Computed values

Q: What does PBEsol give for AlNi2Ti (P63/mmc, no. 194)?
A: The formation energy is -0.57 eV/atom.

In experiments on Nb5Si3 (I4/mcm), the formation enthalpy is -108 kcal/mol (298 K).
Q: What does PBEsol give for Nb5Si3 (I4/mcm)?
A: The formation energy is -0.74 eV/atom.

Task: estimate the PBEsol result for CaKI3 (Cmcm, no. 63).
Answer: formation energy -1.76 eV/atom

Task: estimate the PBEsol result for CoRu7Nb2 (P3m1, no. 156).
Answer: formation energy 0.07 eV/atom

Q: What does r²SCAN+SOC give for ZnAuCu3 (C2/c, no. 15) (remark: doubtful: it includes the strain energy of another functional's geometry)?
A: The formation energy is -0.09 eV/atom.

Q: What does RPA@r²SCAN give for Al2BiSe (R-3m) (remark: doubtful: it includes the strain energy of another functional's geometry)?
A: The formation energy is -0.18 eV/atom.

Task: estimate the PBEsol result for In2CuSnAu2 (P-4m2, no. 115).
Answer: formation energy -0.07 eV/atom

Q: What does r²SCANh give for rhombohedral FeBiO3 (R3c, no. 161)?
A: The formation energy is -1.53 eV/atom.

Task: estimate the r²SCAN+rVV10 result for Np2CrRb2S6 (C2/m, no. 12).
Answer: formation energy -1.63 eV/atom

Q: What does r²SCAN+rVV10 give for KTl3U2Te6 (C2/m)?
A: The formation energy is -0.79 eV/atom.

Task: estimate the r2SCAN result for Os2IrO6 (P42/mnm, no. 136).
Answer: formation energy -1.05 eV/atom

Task: estimate the r²SCAN+rVV10 result for YSb3Se6 (P21/m, no. 11).
Answer: formation energy -0.75 eV/atom

Q: What does r2SCAN give for Sn2Ir2Mg (P-3m1, no. 164)?
A: The formation energy is -0.35 eV/atom.

Task: estimate the optB88-vdW result for Sn2Ba3O7 (Cmmm, no. 65) (remark: doubtful: it includes the strain energy of another functional's geometry).
Answer: formation energy -2.54 eV/atom

Task: estimate the r²SCAN+rVV10 result for Ta3MoS8 (Cm).
Answer: formation energy -1.15 eV/atom

Task: estimate the r²SCAN+U+rVV10 result for Mn2MgPb2Se3Br4 (C2/m, no. 12).
Answer: formation energy -1.09 eV/atom